DFT results

trigonal ScCu₂GaO₄ (space group #164), at p = 8 GPa | LMBJ | computed smallest direct gap: 2.391 eV
tetragonal K₂NaLaF₆ (space group #87), biaxial ε∥ = -1.5%, (001) plane | MS2 | computed smallest direct gap: 6.797 eV